Simulation summary

melt-quenched amorphous Se-Si-Te (39 at.% Si and 11 at.% Te, balance Se) / r2SCAN+rVV10 (remark: a learned potential made the glass) / vibrational specific heat (harmonic, T = 500 K): 0.369 kJ/(kg K) / vibrational specific heat (harmonic, T = 600 K): 0.374 kJ/(kg K)
melt-quenched amorphous silicon aluminum phosphorus oxide (Si<sub>0.4</sub>Al<sub>0.3</sub>P<sub>0.3</sub>O<sub>2</sub>) / r2SCAN+rVV10 (remark: a learned potential made the glass) / vibrational specific heat (harmonic, T = 500 K): 0.969 kJ/(kg K) / vibrational specific heat (harmonic, T = 600 K): 1.03 kJ/(kg K)